First-principles data

Within LDA+U, calcite-type nickel carbonate (remark: not the ground state) is found to have a net magnetic moment of 2.0 μB per formula unit.
Within r2SCAN, Li₂CdGeSe₄ [I4̄2m, no. 121] is found to have a net magnetic moment of 0.00 μB per formula unit.
Within r2SCAN+U, Ag3V2F14 [R-3m] (remark: the magnetic order is undecided) is found to have a net magnetic moment of 1.00 μB per formula unit.
Within r2SCAN, MgMn₃N [Pm3̄m, no. 221] (remark: the magnetic order is undecided) is found to have a net magnetic moment of 0.00 μB per formula unit.
AgPtAsS₂ [Cmc2₁, no. 36] was studied in r2SCAN+rVV10, where its net magnetic moment equals 0.00 μB per formula unit.
Within r2SCAN, double perovskite Sr₂ErNbO₆ (remark: 4f moments left out) is found to have a net magnetic moment of 0.00 μB per formula unit.
Within r2SCAN+rVV10, LiB₂N₂ [Cm, no. 8] is found to have a net magnetic moment of 0.00 μB per formula unit.
Within r2SCAN+rVV10, Cs₄RuO₄ [C2/m, no. 12] is found to have a net magnetic moment of 0.00 μB per formula unit.
MgIr₂Pt₂Zn₃ [P4/mmm, no. 123] was studied in r2SCAN, where its net magnetic moment equals 0.00 μB per formula unit.
V₁₄N₁₅ [R3̄m, no. 166] was studied in r2SCAN (remark: the magnetic order is undecided), where its net magnetic moment equals 0.00 μB per formula unit.
Ba4HfTi3O12 [I4mm] was studied in HSE06, where its net magnetic moment equals 0.00 μB per formula unit.
Within r2SCAN, NaThAgAs2 [P3m1] is found to have a net magnetic moment of 0.00 μB per formula unit.
BaFe₂HfO₆ [P4/mmm, no. 123] was studied in revPBE (remark: doubtful; another spin order may be lower), where its net magnetic moment equals 5.49 μB per formula unit.
Zr₂Ta₂C₃ [R3̄m, no. 166] was studied in r2SCAN, where its net magnetic moment equals 0.00 μB per formula unit.
KCrVF₆ [P6₃mc, no. 186] was studied in r2SCAN+U, where its net magnetic moment equals 0.00 μB per formula unit.
Mn₆BiO₈ [Fm3̄m, no. 225] was studied in r2SCAN, where its net magnetic moment equals 27.0 μB per formula unit.
Within LDA (VWN), CoAg [P4/mmm, no. 123] (remark: another spin order may be lower) is found to have a net magnetic moment of 1.69 μB per formula unit.
Sc2Bi2N [P-3m1] was studied in r2SCAN, where its net magnetic moment equals 0.00 μB per formula unit.
CaGeSI [P3̄m1, no. 164] was studied in r2SCAN+rVV10, where its net magnetic moment equals 0.00 μB per formula unit.
Ba₈Bi₄O₁₇ [Cm, no. 8] was studied in r2SCAN, where its net magnetic moment equals 0.00 μB per formula unit.
LiCaSn [P63/mmc] was studied in PBEsol, where its net magnetic moment equals 0.00 μB per formula unit.
Mn3Cl5 [P-3m1] was studied in r2SCAN+U+rVV10, where its net magnetic moment equals 0.00 μB per formula unit.
Within r2SCAN+U+rVV10, iron aluminate [I4₁/amd, no. 141] is found to have a net magnetic moment of 0.00 μB per formula unit.
LaPtCu₄ [F4̄3m, no. 216] was studied in r2SCAN, where its net magnetic moment equals 0.00 μB per formula unit.
RbVF₄ [P4/mbm, no. 127] was studied in r2SCAN+U (remark: the magnetic order is undecided), where its net magnetic moment equals 2.00 μB per formula unit.
Within r2SCAN, Ni₁₂Zn₃Ga [P4/mmm, no. 123] is found to have a net magnetic moment of 5.37 μB per formula unit.
Ce₂CuRh₅B₂ [I4/mmm, no. 139] was studied in optPBE-vdW (remark: another spin order may be lower), where its net magnetic moment equals 0.84 μB per formula unit.
Within r2SCAN, Au3P3H4 [C2/c] is found to have a net magnetic moment of 0.00 μB per formula unit.
FeNiB2 [Pmmn] was studied in r2SCAN, where its net magnetic moment equals 1.82 μB per formula unit.
EuRuGe₂ [Pnma, no. 62] was studied in PBE+U, where its net magnetic moment equals 0.00 μB per formula unit.
MgIn₂Te₃ [Immm, no. 71] was studied in r2SCAN+rVV10, where its net magnetic moment equals 0.00 μB per formula unit.
TiVC₂ [I4₁/amd, no. 141] was studied in r2SCAN, where its net magnetic moment equals 0.00 μB per formula unit.